Computed values

crystal & space group & system & functional & remark & result \\
\hline
ordered Sc2Se0.5S2.5 & C2/m, monoclinic & (201) surface, half a plane of Se termination above S & r2SCAN & - & isotropic surface stress f (tensile positive) -0.3 N/m \\
CrBe2 Laves phase & - & - & r2SCAN & - & rms vibrational amplitude of chromium along a single axis at T = 298 K 0.056 Å; rms vibrational amplitude of beryllium along a single axis at T = 298 K 0.070 Å \\
WMnIr2 & Pmm2, orthorhombic & - & r2SCAN & - & net magnetic moment μ 0.0 μ_B/atom \\
MgF2 (100)/ZnCO3 (10-14) interface & - & - & r2SCAN+rVV10 with HSE06 band edges & - & hole barrier from the film into the substrate -2.97 eV; electron barrier from the substrate into the film 0.818 eV \\
CsHgF3 (110)/VFeSb (110) interface & - & - & r2SCAN+rVV10 with HSE06 band edges & - & hole barrier from the film into the substrate -1.32 eV; electron barrier from the substrate into the film -0.44 eV \\
Sr3Ni2Ge3 & Cmcm & - & r2SCAN & - & lightness (L*) 71; CIELAB red-green coordinate a* 4; CIELAB b* 4; C* (CIELAB color) 6 \\
CeYH2I4 & P-6m2, hexagonal & - & r2SCAN+rVV10 & - & energy above hull (E_hull) 7 meV atom⁻¹; crystal binding energy relative to isolated atoms 3.80 eV/atom; density 5.52 g/cm3; formation energy E_f calculated with spin–orbit coupling (SOC) -1.386 eV/atom \\
L12 CrNi3 & - & +2% uniaxial strain along [001] & MS-PBEl & - & N(E) within ~0.2 eV of EF 0.938 states/eV per atom; mean magnitude of the group velocity on the Fermi surface 2.166 10⁵ m/s; spin polarisation of the electronic states near the Fermi level 74.58 %; largest atomic spin magnetic moment 2.623 μ_B; strain energy per atom 1.931 meV atom⁻¹; σ (uniaxial, tension positive) 3.678 GPa \\
ordered Ga0.75Al0.25P0.5As0.5 & Pm, monoclinic & neutral Ga monovacancy (site 1 of 3), 32-atom cell & LDA & doubtful: the moment doesn't fit the electron count, so bands are partly filled on this k-mesh & net spin magnetic moment per cell 1.796 μ_B; largest atomic spin magnetic moment 0.133 μ_B \\
Ag3Au3Zn2 & Cmcm, orthorhombic & - & r2SCAN & - & number of 4d electrons per silver atom in filled states 9.9; DOS-weighted average of E − EF over occupied Ag 4d states -4.78 eV; number of 5d electrons per gold atom in filled states 9.8; DOS-weighted average of E − EF over occupied Au 5d states -4.63 eV; number of 3d electrons per zinc atom in filled states 10; DOS-weighted average of E − EF over occupied Zn 3d states -7.67 eV \\
Ag2GaCrSe4 & C2, monoclinic & - & r2SCAN+rVV10 & - & density 5.64 g/cm3; energy relative to competing phases 151 meV atom⁻¹; crystal binding energy relative to isolated atoms 3.39 eV/atom; Fermi-level density of states 0.18 per eV per atom \\
Mo3B2 & P4/mbm, tetragonal & - & r2SCAN & - & total e–ph coupling constant 0.67; proportion of the total e-ph coupling strength λ carried by the three lowest-lying branches 17 %; superconducting critical temperature Tc 6.5 K; anisotropic Tc 6.7 K; superconducting transition temperature from the McMillan formula 7.1 K; Allen–Dynes Tc 7.3 K \\